1. LaIr₂Sb₂ in P4/nmm: r2SCAN plasma frequency 3.66 eV, rms Fermi velocity 4.31 ×10⁵ m/s, resistivity times mean free path 17.0 ×10⁻¹⁶ Ω m², lowest plasma frequency 2.74 eV, highest plasma frequency 4.04 eV, resistivity times mean free path along best axis 14.5 ×10⁻¹⁶ Ω m²
2. Mg3Zn3Te5Se in Cm: rVV10 lowest optical phonon at the zone centre (negative if imaginary) 42.24 cm⁻¹
3. Cu₂ZnGeTe₃S in Cm, +1.2% [010] uniaxial strain: PET-OMAD-S (machine-learned potential) lowest optical phonon at the zone centre (negative if imaginary) 54.93 cm⁻¹
4. CrV₂S₆ in P2/c: r2SCAN+rVV10 largest spin moment within a sphere 2.39 μB
5. 1L InSe contacted by W(111): r2SCAN+rVV10 (remark: the sheet didn't stay whole) unrelaxed work of separation 3.609 J/m², spacing 1.695 Å, work function of the contact 4.222 eV, change of vacuum level on adding the sheet 0.943 eV
6. PbGe₂O₆ in P321: r2SCAN magnetic moment 0.00 μB per atom
7. Zn₂Ga₉Al in P4/mmm: r2SCAN field gradient Vzz (Zn) -3.21 ×10²¹ V/m², field gradient's asymmetry (Zn) 0.00, quadrupole coupling size (Zn) 9.47 MHz, highest NQR line (Zn) 2.84 MHz, field gradient Vzz (Al) -1.12 ×10²¹ V/m², field gradient's asymmetry (Al) 0.00
8. 3R-tungsten(IV) selenide in R3m, electron transport: HSE06 + spin-orbit coupling highest power factor over relaxation time (300 K) 21 ×10¹⁰ W/(m K² s), highest power factor over relaxation time (600 K) 60 ×10¹⁰ W/(m K² s), highest power factor over relaxation time (900 K) 99 ×10¹⁰ W/(m K² s)
9. HfZrNi₂Cu₂Al₂ in P4̄m2: r2SCAN states at Fermi level with spin-orbit coupling 0.39 per eV per atom, cohesive energy with spin-orbit coupling 4.98 eV/atom
10. Sr₃MnSn₂O₉ in P3̄m1: r2SCAN+U gap slope with pressure 48.7 meV/GPa, calculated gap slope with log volume -8.33 eV, calculated least direct gap slope with log volume -8.13 eV, log moment slope with log volume 0.53, hydrostatic bulk modulus 171 GPa
11. CsCdH in Cmcm: r2SCAN+rVV10 interband ε2 (0.5 eV) 1.3, interband ε2 (0.75 eV) 0.41, interband ε2 (1 eV) 0.29, interband ε2 (1.25 eV) 1.2, interband ε2 (1.5 eV) 2.1, interband ε2 (2 eV) 3.6
12. KSr₂Cd₂Sb₃ in Pnma: HSE06 calculated least direct gap 0.66 eV, calculated band gap with spin-orbit coupling 0.45 eV, calculated least direct gap with spin-orbit coupling 0.45 eV
13. dicalcium aluminosilicate (001) surface in P2₁, O termination above CaSiO, from the bulk band edges: HSE06 surface ionization energy 7.99 eV
14. Cu₂ZnSiTe₂S₂ in Fmm2, temp. 600 K: r2SCAN lattice thermal conductivity within one 100 nm grain (a) 1.6 W/(m K), lattice thermal conductivity within one 100 nm grain (b) 1.5 W/(m K), lattice thermal conductivity within one 100 nm grain (c) 1.1 W/(m K)
15. Tl₆ReCl₁₂ in R3̄: r2SCAN+rVV10 states at Fermi level with spin-orbit coupling 0.43 per eV per atom
16. Na₂PdP₂O₇ in C2/c: r2SCAN + spin-orbit coupling (remark: The holes are so heavy that they may hop rather than move in bands, which the calculation assumes) undoped carriers of each sign (900 K) 1e+16 per cm³
17. dilute alloy of In in Au: r2SCAN slope of the stacking-fault energy -3.580 mJ/m² per at.%, stacking-fault energy of the pure metal 32.428 mJ/m², volume added per dissolved atom 3.155 Å³
18. Mg₂Mn₃VS₈ in C2/m: r2SCAN elastic constant (C11) 116 GPa, elastic constant (C12) 53.4 GPa, elastic constant (C13) 47.8 GPa, elastic constant (C22) 122 GPa, elastic constant (C23) 45.0 GPa, elastic constant (C33) 123 GPa
19. ScFeRh₄Al₂ in P4/mmm: r2SCAN volume 14.0 Å³ per atom
20. InScB₂N₄ in I4̄2m: r2SCAN lattice constant a 4.079 Å, lattice constant c 9.345 Å, density 5.070 g/cm³, mean distance to the nearest neighbour 1.770 Å
21. C₄H₈N₂O₄ in Pbca: r2SCAN + spin-orbit coupling valence spin splitting 0.00 meV, valence spin splitting coefficient α 0.00 eV Å, conduction spin splitting 0.00 meV, conduction spin splitting coefficient α 0.00 eV Å
22. Li2TiSnO2(AsO4)2 in P21/m: r2SCAN+rVV10, averaged at 300 K mean hole mass 5.08 mₑ
23. C₂₀H₂₄Mo₂N₂O₈ in P1̄: HSE06 calculated least direct gap 2.35 eV, calculated band gap with spin-orbit coupling 2.35 eV
24. cubic Sc2O3 in Ia-3, Mg on Sc's site next to a vacancy of Sc: r2SCAN (remark: Mg_Sc–v_Sc(-4) may not be converged) binding energy (positive if they attract) (Mg_Sc(-1) + v_Sc(-3) → Mg_Sc–v_Sc(-4)) -0.82 eV